Computed values

Yb2ScTaO6 [Fm-3m, #225] / r²SCAN / unit cell volume 512.8 Å³ / number of formula units Z 4
LaYTiO5 [Pnma, #62] / r2SCAN+rVV10 / unit-cell volume (32 atoms) 457.0 Å³ / volume per atom 14.28 Å³